Computed values

[r2SCAN meta-GGA] BaMg₂Si₂ (No. 129): R(450 nm) = 50 %, R(550 nm) = 45 %, R(633 nm) = 43 %, R(650 nm) = 42 %
[mBEEF] Cs₂AgCl (No. 63), V_Cs⁰ (7-fold site), 40-atom cell, from the pure elements (remark: doubtful: it includes the strain energy of another functional's geometry): defect formation enthalpy ΔH_f = 1.0 eV
[r2SCAN+rVV10 shifted to the HSE06 gap] K₃Pu₃TeS₈ (No. 166): calculated absorption edge offset above E_g = 0.11 eV, direct optical absorption coefficient α at λ = 589 nm = 0.00 per μm, theoretical maximum power conversion efficiency of a 0.5 μm thick solar cell from direct absorption = 17.9 %
[HSE06 + spin-orbit coupling] Au₂SnS₃ (No. 36), mobile electrons: thermopower at 600 K for a doping level of 1e+18 cm⁻³ = -622 μV K⁻¹, thermopower at 600 K for a doping level of 1e+19 cm⁻³ = -424 μV K⁻¹, thermopower at 600 K for a doping level of 1e+20 cm⁻³ = -235 μV K⁻¹, thermopower at 600 K for a doping level of 1e+21 cm⁻³ = -78 μV K⁻¹
[r2SCAN meta-GGA] Ba₈RhPd₂Ag (No. 10): mean Bader charge on barium atoms = 0.88 e, mean Bader charge on rhodium atoms = -2.02 e, mean Bader charge on palladium atoms = -1.75 e, mean Bader charge on silver atoms = -1.52 e
[HSE06 hybrid DFT] Ca24Ru5VO36 (P-3): formation energy from the elements = -2.6 eV/atom
[r2SCAN+rVV10] In2GaI8 (C2/m): electron band mass = 2.90 m_e
[r2SCAN shifted to the HSE06 gap] SrAgScS₃ (No. 11): calculated absorption edge offset above E_g = 0.82 eV, direct optical absorption onset E_onset at 10 μm⁻¹ = 3.33 eV, direct optical absorption coefficient α at λ = 589 nm = 0.34 per μm, theoretical maximum power conversion efficiency of a 0.5 μm thick solar cell from direct absorption = 10.9 %
[r2SCAN+rVV10] CsK₂OI (No. 123): energy above hull (E_hull) = 55 meV per atom, cohesive energy (E_coh) = 2.79 eV/atom, density = 3.58 g/cm³, formation energy with SOC = -1.402 eV/atom
[r2SCAN+rVV10] HfSe₅(041) surface (No. 63): E_surf = 0.3 J/m^2
[r2SCAN with HSE06 band edges] stannite CuZn₂InS₄ (No. 121), V_In: ZPL energy for hole capture by the -2 charge state = 1.25 eV, relaxation energy E_rel (hole capture, initial charge -2) = 0.10 eV, free-to-bound emission peak (radiative hole capture, initial q = -2) = 1.15 eV, PL FWHM (300 K, hole capture, initial charge -2) = 0.17 eV
[HSE06 hybrid DFT] CaTe₂O₅ (No. 14), La_Ca: transition level ε(+1/−1) measured from the VBM = 3.71 eV, transition level ε(+1/−1) measured down from the CBM = 1.01 eV
[HSE06 + spin-orbit coupling] Na₂HgPb (No. 216), hole-type charge carriers: maximum power factor per unit relaxation time (PF/τ) at 300 K = 1.1 ×10¹⁰ W/(m K² s), maximum power factor per unit relaxation time (PF/τ) at 600 K = 3.8 ×10¹⁰ W/(m K² s), maximum power factor per unit relaxation time (PF/τ) at 900 K = 5.6 ×10¹⁰ W/(m K² s)
[r2SCAN meta-GGA] 4H-SiC (No. 186), P_Si-V_Si (remark: P_Si–v_Si can rearrange into a lower defect; v_Si(-4) may not be converged; v_Si can rearrange into a lower defect): E_b (positive means attraction) for P_Si⁺¹ + V_Si⁻⁴ ⇌ (P_Si-V_Si)⁻³ = 1.99 eV
[PET-MAD-S 1.6 (machine-learned potential)] Ca2SnP2 (Cmc21): formation energy from the elements = -0.9 eV/atom
[r2SCAN meta-GGA] Ru₂IrO₅ (No. 6): mean atomic volume = 11 Å^3/atom
[r2SCAN meta-GGA] K₃B₃O₄(OH)₄·2H₂O (No. 36): refractive index n_a (E ∥ a) = 1.539, refractive index n_b (E ∥ b) = 1.536, refractive index for light polarized along the c axis = 1.494
[r2SCAN meta-GGA] SrSiTeO₆(112̄2) surface (No. 149), terminated by O over O, from the bulk band edges: surface ionization potential (IP) = 7.6 eV
[r2SCAN+rVV10] MgCl₂·12H₂O (No. 14): mean Bader charge on magnesium atoms = 1.79 e, mean Bader charge on oxygen atoms = -1.27 e, mean Bader charge on hydrogen atoms = 0.62 e, mean Bader charge on chlorine atoms = -0.75 e
[r2SCAN meta-GGA] SrHf(PO₄)₂ (No. 15): largest ω_LO among the polar modes = 1205 cm-1
[r2SCAN meta-GGA] SrYAg₁₀ (No. 47): volume-specific absorption cross-section σ_abs/V of a small sphere in H₂O (400–700 nm) = 45 μm²/μm³, volume-specific absorption cross-section σ_abs/V of a small sphere in H₂O (700–1350 nm) = 3.0 μm²/μm³
[PET-OMat-S (machine-learned potential)] Mn₃InC (No. 221): mean atomic volume = 12 Å^3/atom
[r2SCAN meta-GGA] ZrPO₄ (No. 8), at 300 K: κ_L ∥ a (within one 100 nm grain) = 4.0 W m-1 K-1, intragrain lattice thermal conductivity along b for a grain size of 100 nm = 5.4 W m-1 K-1, c-axis lattice thermal conductivity of a single 100 nm grain = 2.9 W m-1 K-1
[r2SCAN meta-GGA] RbPbClF₂ (No. 63): mean atomic volume = 23 Å^3/atom
[r2SCAN+rVV10 with HSE06 band edges] In₃AsSe₆ (No. 2), N_Se, site 2i at 0.29 0.34 0.86 (remark: further charges may be stable): zero-phonon transition energy for electron capture by the q = 0 defect = 1.13 eV, reorganisation energy λ for electron capture by a centre of charge 0 = 0.63 eV, average phonon energy for electron capture in charge state 0 = 27 meV, lower bound to the Huang-Rhys S factor for electron capture at a centre in charge state 0 = 23.5, classical NMP barrier (e⁻ capture, initial charge state 0) = 0.10 eV, emission peak energy for radiative electron capture in charge state 0 = 0.50 eV
[r2SCAN meta-GGA] SrMgNi8Sn4 (I422): product of resistivity and electron mean free path along the least favourable axis = 22.7 ×10⁻¹⁶ Ω m²
[r2SCAN shifted to the HSE06 gap] BaAlBO₄ (No. 8): zero-frequency electronic refractive index = 1.67, electronic dielectric constant = 2.78, refractive index at 589 nm = 1.68, Δn(λ → ∞) = 0.018, birefringence at 589 nm = 0.019, V-number = 65
[r2SCAN+U+rVV10] FeGaCl₆ (No. 8): electric field gradient V_zz at Fe = 9.90 ×10²¹ V/m², EFG asymmetry (Fe) = 0.93, electric field gradient V_zz at Ga = -9.92 ×10²¹ V/m², EFG asymmetry (Ga) = 0.84, Ga quadrupolar coupling constant C_Q (absolute value) = 41.0 MHz, highest zero-field quadrupole resonance frequency of the Ga nuclei = 22.8 MHz
[GGA-PBEsol] NbIr₃ (No. 194): electronic DOS in a window of about ±0.2 eV centered on the Fermi energy = 0.347 states/eV per atom
[r2SCAN+rVV10] SiTe₂ (No. 14): highest phonon frequency ω_max = 414 cm-1, highest LO phonon frequency at Γ = 402 cm-1, DOS-weighted average phonon frequency ω_av = 171 cm-1, Debye temperature from the first moment of the phonon density of states = 329 K, largest frequency gap in the phonon band structure = 137 cm-1, vibrational zero-point energy = 31.9 meV per atom
[r2SCAN meta-GGA] ScPt (Cmcm): frequency of the lowest Γ-point optical mode (negative values denote imaginary frequencies) = 78.74 cm-1
[r2SCAN meta-GGA] Dy₃Fe₂Si₃(021) surface (No. 63), terminated by Si over Dy, Fe and Dy: work function φ = 3.4 eV